When PdNiSi [No. 189] is calculated with r2SCAN, the median phonon energy weighted by contribution to the resistivity at 77 K is 12 meV.

We ran r2SCAN on ZrSc [No. 187] and found that its crystal density is 4.72 g cm⁻³, its energy relative to the most stable decomposition products is 37 meV atom⁻¹, its E_coh per atom is 4.83 eV/atom and its electronic density of states at the Fermi level N(E_F) is 1.26 per eV per atom.